First-principles data

Experiment gives BeO (P63mc) a standard entropy of 3.37 cal/(mol K) (hexagonal).
Task: estimate the r2SCAN, harmonic result for alpha-beryllium monoxide (BeO).
Answer: upper-to-lower edge frequency ratio of the lowest phonon band gap (r2SCAN, 1 if no gap) 1.07, vibrational zero-point energy at the r²SCAN level 117.2 meV atom⁻¹ and vib. entropy (298 K, r2SCAN) 13.4 J/(mol K)

Task: estimate the r2SCAN, harmonic result for Zn$_{3}$BeAl$_{8}$O$_{16}$ [No. 122].
Answer: upper-to-lower edge frequency ratio of the lowest phonon band gap (r2SCAN, 1 if no gap) 1, vibrational zero-point energy at the r²SCAN level 87.0 meV atom⁻¹ and vib. entropy (298 K, r2SCAN) 339 J/(mol K)

Task: estimate the harmonic phonons (r2SCAN, with PBEsol+U's Born charges) result for ScVCrSn [F-43m].
Answer: upper-to-lower edge frequency ratio of the lowest phonon band gap (r2SCAN, 1 if no gap) 1, vibrational zero-point energy at the r²SCAN level 33.0 meV atom⁻¹, vib. entropy (298 K, r2SCAN) 124.8 J/(mol K) and C$_{v}$ (r2SCAN, harmonic, T = 298 K) 93.6 J/(mol K)

Task: estimate the r2SCAN, harmonic result for MgSnO2F2 [Pmma] (element: Sn).
Answer: upper-to-lower edge frequency ratio of the lowest phonon band gap (r2SCAN, 1 if no gap) 1, vibrational zero-point energy at the r²SCAN level 65.0 meV atom⁻¹, vib. entropy (298 K, r2SCAN) 111.6 J/(mol K), average vibrational frequency of Sn (r2SCAN) 219 cm-1 and mean force constant of Sn (r2SCAN) 450 N/m

Q: What does r2SCAN, harmonic give for LiZr$_{2}$Zn$_{3}$ [No. 212]?
A: The upper-to-lower edge frequency ratio of the lowest phonon band gap (r2SCAN, 1 if no gap) is 1.85, the vibrational zero-point energy at the r²SCAN level is 34.1 meV atom⁻¹ and the vib. entropy (298 K, r2SCAN) is 193.2 J/(mol K).

Q: What does r2SCAN, harmonic give for Ta$_{3}$RhGe$_{2}$C [No. 227]?
A: The upper-to-lower edge frequency ratio of the lowest phonon band gap (r2SCAN, 1 if no gap) is 2.37, the vibrational zero-point energy at the r²SCAN level is 41.2 meV atom⁻¹ and the vib. entropy (298 K, r2SCAN) is 217.7 J/(mol K).

Task: estimate the r2SCAN, harmonic result for copper(I) tetracyanoborate (CuBC4N4) [No. 215].
Answer: upper-to-lower edge frequency ratio of the lowest phonon band gap (r2SCAN, 1 if no gap) 1.12, vibrational zero-point energy at the r²SCAN level 115.3 meV atom⁻¹ and vib. entropy (298 K, r2SCAN) 198 J/(mol K)

Q: What does r2SCAN, harmonic give for ScAgSn [No. 189]?
A: The upper-to-lower edge frequency ratio of the lowest phonon band gap (r2SCAN, 1 if no gap) is 1, the vibrational zero-point energy at the r²SCAN level is 24.5 meV atom⁻¹ and the vib. entropy (298 K, r2SCAN) is 117.9 J/(mol K).

Task: estimate the r2SCAN, harmonic result for Lu$_{6}$WBi$_{2}$ [No. 189].
Answer: upper-to-lower edge frequency ratio of the lowest phonon band gap (r2SCAN, 1 if no gap) 1.1, vibrational zero-point energy at the r²SCAN level 17.9 meV atom⁻¹ and vib. entropy (298 K, r2SCAN) 414.0 J/(mol K)

Task: estimate the r2SCAN, harmonic result for wolframite-type ScNbO4 [P2/c].
Answer: upper-to-lower edge frequency ratio of the lowest phonon band gap (r2SCAN, 1 if no gap) 1, vibrational zero-point energy at the r²SCAN level 70.6 meV atom⁻¹ and vib. entropy (298 K, r2SCAN) 103.2 J/(mol K)

Measurements on Ga2O3 (β, monoclinic, C2/m) find a standard entropy of 85 J/(mol K).
Task: estimate the r2SCAN, harmonic result for gallium sesquioxide (Ga2O3) [No. 71].
Answer: upper-to-lower edge frequency ratio of the lowest phonon band gap (r2SCAN, 1 if no gap) 1, vibrational zero-point energy at the r²SCAN level 70.0 meV atom⁻¹ and vib. entropy (298 K, r2SCAN) 84.0 J/(mol K)

Task: estimate the r2SCAN, harmonic result for Nb$_{4}$N$_{5}$ [No. 87].
Answer: upper-to-lower edge frequency ratio of the lowest phonon band gap (r2SCAN, 1 if no gap) 1.19, vibrational zero-point energy at the r²SCAN level 69.9 meV atom⁻¹ and vib. entropy (298 K, r2SCAN) 160.2 J/(mol K)

Q: What does r2SCAN, harmonic give for Sc$_{2}$TcCu [No. 225]?
A: The upper-to-lower edge frequency ratio of the lowest phonon band gap (r2SCAN, 1 if no gap) is 1, the vibrational zero-point energy at the r²SCAN level is 31.9 meV atom⁻¹ and the vib. entropy (298 K, r2SCAN) is 128.4 J/(mol K).

Task: estimate the r2SCAN, harmonic result for Cs$_{2}$RbH$_{3}$ [No. 164] (element: H).
Answer: upper-to-lower edge frequency ratio of the lowest phonon band gap (r2SCAN, 1 if no gap) 5.14, vibrational zero-point energy at the r²SCAN level 53.8 meV atom⁻¹, vib. entropy (298 K, r2SCAN) 210.0 J/(mol K), average H-projected phonon frequency (r2SCAN) 529 cm-1, mean force constant of H (r2SCAN) 17 N/m and r2SCAN rms vibrational amplitude of H per Cartesian direction at 0 K 0.1821 angstrom

Task: estimate the r2SCAN, harmonic result for ZrCu$_{2}$Si$_{2}$ [No. 139].
Answer: upper-to-lower edge frequency ratio of the lowest phonon band gap (r2SCAN, 1 if no gap) 1.51, vibrational zero-point energy at the r²SCAN level 43.7 meV atom⁻¹ and vib. entropy (298 K, r2SCAN) 132.5 J/(mol K)

Task: estimate the harmonic phonons (r2SCAN, with PBEsol+U's Born charges) result for Sr$_{3}$Ca$_{3}$CuNi$_{4}$O$_{15}$ [No. 1].
Answer: upper-to-lower edge frequency ratio of the lowest phonon band gap (r2SCAN, 1 if no gap) 1.02, vibrational zero-point energy at the r²SCAN level 64.6 meV atom⁻¹, vib. entropy (298 K, r2SCAN) 515 J/(mol K) and C$_{v}$ (r2SCAN, harmonic, T = 298 K) 502 J/(mol K)

Task: estimate the r2SCAN, harmonic result for Pd12Au3Sb [Im-3m].
Answer: upper-to-lower edge frequency ratio of the lowest phonon band gap (r2SCAN, 1 if no gap) 1, vibrational zero-point energy at the r²SCAN level 24.0 meV atom⁻¹ and vib. entropy (298 K, r2SCAN) 622 J/(mol K)

Task: estimate the r2SCAN+rVV10, harmonic result for Cs$_{2}$Ag$_{2}$ZrTe$_{4}$ [No. 21].
Answer: upper-to-lower edge frequency ratio of the lowest phonon band gap (r2SCAN, 1 if no gap) 1.09, vibrational zero-point energy at the r²SCAN level 17.5 meV atom⁻¹ and vib. entropy (298 K, r2SCAN) 445.5 J/(mol K)

Experiment gives Sb2O4 (orthorhombic, Pna21) a standard entropy of 127 J/(mol K).
Q: What does r2SCAN, harmonic give for antimony dioxide [No. 160]?
A: The upper-to-lower edge frequency ratio of the lowest phonon band gap (r2SCAN, 1 if no gap) is 1.02, the vibrational zero-point energy at the r²SCAN level is 65.4 meV atom⁻¹ and the vib. entropy (298 K, r2SCAN) is 2.63 k_B per atom.

Task: estimate the r2SCAN, harmonic result for W$_{3}$Si$_{4}$ [No. 139].
Answer: upper-to-lower edge frequency ratio of the lowest phonon band gap (r2SCAN, 1 if no gap) 1.23, vibrational zero-point energy at the r²SCAN level 49.0 meV atom⁻¹ and vib. entropy (298 K, r2SCAN) 160.3 J/(mol K)

As measured, AlAs (F-43m) has a standard entropy of 60.25 J/(mol K) (298.15 K).
Q: What does r2SCAN+rVV10, harmonic give for zinc-blende AlAs [F-43m] (element: Al)?
A: The upper-to-lower edge frequency ratio of the lowest phonon band gap (r2SCAN, 1 if no gap) is 1.52, the vibrational zero-point energy at the r²SCAN level is 44.9 meV atom⁻¹, the vib. entropy (298 K, r2SCAN) is 53.0 J/(mol K), the average vibrational frequency of Al (r2SCAN) is 305 cm-1, the mean force constant of Al (r2SCAN) is 163 N/m and the r2SCAN rms vibrational amplitude of Al per Cartesian direction at 0 K is 0.0514 angstrom.

Q: What does r2SCAN, harmonic give for LiYMgWN$_{4}$ [No. 7]?
A: The upper-to-lower edge frequency ratio of the lowest phonon band gap (r2SCAN, 1 if no gap) is 1.13, the vibrational zero-point energy at the r²SCAN level is 73.5 meV atom⁻¹ and the vib. entropy (298 K, r2SCAN) is 145.6 J/(mol K).

Task: estimate the r2SCAN, harmonic result for sodalite-type C4A3 (Ca4Al6O13).
Answer: upper-to-lower edge frequency ratio of the lowest phonon band gap (r2SCAN, 1 if no gap) 1.06, vibrational zero-point energy at the r²SCAN level 80.1 meV atom⁻¹ and vib. entropy (298 K, r2SCAN) 389 J/(mol K)

Task: estimate the r2SCAN, harmonic result for TlSbO4 [P21/c] (element: Tl).
Answer: upper-to-lower edge frequency ratio of the lowest phonon band gap (r2SCAN, 1 if no gap) 1, vibrational zero-point energy at the r²SCAN level 64.4 meV atom⁻¹, vib. entropy (298 K, r2SCAN) 129.6 J/(mol K), average vibrational frequency of Tl (r2SCAN) 112 cm-1, mean force constant of Tl (r2SCAN) 228 N/m and r2SCAN rms vibrational amplitude of Tl per Cartesian direction at 0 K 0.0318 angstrom